| Crystal | Symmetry | Method | Result |
|---|---|---|---|
| CrFe2Ni | I4/mmm, no. 139 | r²SCAN | field gradient Vzz (Cr) -0.69 ×10²¹ V/m²; field gradient's asymmetry (Cr) 0.00; quadrupole coupling size (Cr) 2.49 MHz; highest NQR line (Cr) 1.24 MHz; field gradient Vzz (Fe) 3.84 ×10²¹ V/m²; field gradient's asymmetry (Fe) 0.00 |
| Sr2CuAsN | P2_1/m, no. 11 | r²SCAN | field gradient Vzz (Cu) -7.24 ×10²¹ V/m²; field gradient's asymmetry (Cu) 0.17; quadrupole coupling size (Cu) 38.5 MHz; highest NQR line (Cu) 19.4 MHz; field gradient Vzz (As) 13.9 ×10²¹ V/m²; field gradient's asymmetry (As) 0.66 |
| MnPdRhO6 | P-31c, no. 163 | r²SCAN | field gradient Vzz (Mn) 0.30 ×10²¹ V/m²; field gradient's asymmetry (Mn) 0.00; quadrupole coupling size (Mn) 2.36 MHz; highest NQR line (Mn) 0.709 MHz; field gradient Vzz (Rh) 11.9 ×10²¹ V/m²; field gradient's asymmetry (Rh) 0.00 |
| CsRe6S8Br3 | P2_1/c, no. 14 | r²SCAN | field gradient Vzz (Cs) -4.72 ×10²¹ V/m²; field gradient's asymmetry (Cs) 0.34; quadrupole coupling size (Cs) 0.391 MHz; highest NQR line (Cs) 0.083 MHz |
| Zr4GaPN2 | P-6m2, no. 187 | r²SCAN | field gradient Vzz (Ga) -16.7 ×10²¹ V/m²; field gradient's asymmetry (Ga) 0.00; quadrupole coupling size (Ga) 69.0 MHz; highest NQR line (Ga) 34.5 MHz; field gradient Vzz (P) -0.11 ×10²¹ V/m²; field gradient's asymmetry (P) 0.00 |
| Ag3GeO4 | P-43n, no. 218 | r²SCAN | field gradient Vzz (Ag) 10.5 ×10²¹ V/m²; field gradient's asymmetry (Ag) 0.00; field gradient Vzz (Ge) 0.00 ×10²¹ V/m²; field gradient Vzz (O) 5.35 ×10²¹ V/m²; field gradient's asymmetry (O) 0.00; quadrupole coupling size (O) 3.31 MHz |
| FeCoSi2 | P21 | r²SCAN | field gradient Vzz (Fe) 2.81 ×10²¹ V/m²; field gradient's asymmetry (Fe) 0.15; field gradient Vzz (Co) 4.05 ×10²¹ V/m²; field gradient's asymmetry (Co) 0.15; quadrupole coupling size (Co) 41.1 MHz; highest NQR line (Co) 8.80 MHz |
| KBeMnSe3 | Cmcm, no. 63 | r²SCAN | field gradient Vzz (K) -1.40 ×10²¹ V/m²; field gradient's asymmetry (K) 0.72; quadrupole coupling size (K) 2.05 MHz; highest NQR line (K) 1.11 MHz; field gradient Vzz (Be) -0.11 ×10²¹ V/m²; field gradient's asymmetry (Be) 0.53 |
| LaPdAl2 | Cmcm, no. 63 | r²SCAN | field gradient Vzz (La) 4.90 ×10²¹ V/m²; field gradient's asymmetry (La) 0.17; quadrupole coupling size (La) 24.4 MHz; highest NQR line (La) 5.22 MHz; field gradient Vzz (Pd) 1.92 ×10²¹ V/m²; field gradient's asymmetry (Pd) 0.19 |
| Sc2CuIn | P4/mmm, no. 123 | r²SCAN | field gradient Vzz (Sc) 0.49 ×10²¹ V/m²; field gradient's asymmetry (Sc) 0.00; quadrupole coupling size (Sc) 2.61 MHz; highest NQR line (Sc) 0.560 MHz; field gradient Vzz (Cu) 2.08 ×10²¹ V/m²; field gradient's asymmetry (Cu) 0.00 |
| AlB12H12 | P-1, no. 2 | r2SCAN+rVV10 | field gradient Vzz (Al) 2.12 ×10²¹ V/m²; field gradient's asymmetry (Al) 0.88; quadrupole coupling size (Al) 7.52 MHz; highest NQR line (Al) 2.03 MHz |
| In2Nb3F9 | C2/m | r²SCAN | field gradient Vzz (In) -6.38 ×10²¹ V/m²; field gradient's asymmetry (In) 0.52; quadrupole coupling size (In) 119 MHz; highest NQR line (In) 19.4 MHz |
| ZnNiAs2O7 | P2_1/c, no. 14 | r2SCAN+U | field gradient Vzz (Zn) -2.84 ×10²¹ V/m²; field gradient's asymmetry (Zn) 0.76; quadrupole coupling size (Zn) 8.39 MHz; highest NQR line (Zn) 2.31 MHz; field gradient Vzz (Ni) 6.68 ×10²¹ V/m²; field gradient's asymmetry (Ni) 0.28 |
| Sc4Pd3Zn2 | C2/m, no. 12 | r²SCAN | field gradient Vzz (Zn) 2.98 ×10²¹ V/m²; field gradient's asymmetry (Zn) 0.52; quadrupole coupling size (Zn) 8.79 MHz; highest NQR line (Zn) 2.51 MHz |
| hessite (silver telluride) | - | r²SCAN | field gradient Vzz (Te) 8.30 ×10²¹ V/m²; field gradient's asymmetry (Te) 0.52 |
| BaB2S4 | R-3c, no. 167 | r2SCAN+rVV10 | field gradient Vzz (B) 2.47 ×10²¹ V/m²; field gradient's asymmetry (B) 0.28; quadrupole coupling size (B) 2.43 MHz; highest NQR line (B) 1.23 MHz |